Simulation summary

Ge3Si2 (space group #44) by PET-OMAD-S (machine-learned potential) → unit cell volume (20 atoms) 430.3 Å³
LuScH2ClI3 (space group #156) by MACE-MPA-0+D3(BJ) (machine-learned potential) → unit cell volume 354.9 Å³, number of formula units Z 2
iridium sulfide (IrS4) (space group #11) by r2SCAN+rVV10 → unit-cell volume (20 atoms) 408.0 Å³
KSnSb (space group R3m) by PBEsol → unit cell volume (hexagonal axes, 9 atoms) 323.3 Å³